Simulation summary

formula, space group, method, result
Zn2InAs2 (zinc indium arsenide), I4/mmm, r2SCAN, conventional cell volume (Z = 2) 214.7 Å³
ZrNbTiN3 (zirconium niobium titanium nitride), P6322, LDA, unit-cell volume (Z = 2) 129.1 Å³
SiI4, Pa-3, optB86b-vdW, conventional cell volume (40 atoms) 1643 Å³
LiBa4Ga5Se12 (lithium barium gallium selenide), P-421c, vdW-DF-cx, cell volume V 1201 Å³; number of formula units Z 2
K8 O12 Si3 Sn1, Pm, PBEsol, unit cell volume 356.9 Å³; number of formula units Z 1; volume per atom 14.87 Å³
Li2CuCl3 (lithium copper chloride), P-3m1, PET-OMat-S (machine-learned potential), volume of the conventional unit cell (Z = 1) 101.5 Å³
SrIrGaO6 (strontium iridium gallium oxide), P312, PBEsol, unit-cell volume (Z = 1) 122.0 Å³; volume per atom 13.56 Å³
SrAl2P2 (strontium aluminum phosphide), P63/mmc, r2SCANh, unit cell volume (10 atoms) 226.8 Å³
KLaVO4 (potassium lanthanum vanadium oxide), Pbcm, PBE+U, conventional cell volume (28 atoms) 404.0 Å³
ZnGa2Te4 (zinc gallium telluride), R-3m, HSE06+D3(BJ), conventional cell volume (hexagonal axes) 596.1 Å³; number of atoms in the cell 21
Ta4P5 (tantalum phosphide), I4/m, SevenNet-l3i5 (machine-learned potential), conventional cell volume 315.1 Å³; number of atoms in the cell 18
C9H19BN4O5, Cc, r2SCAN+rVV10, unit-cell volume (Z = 4) 1163 Å³